DFT results

At the r2SCAN+D3(BJ) level, tetragonal perovskite barium metatitanate shows a volume of the conventional unit cell (5 atoms) of 64.01 Å³.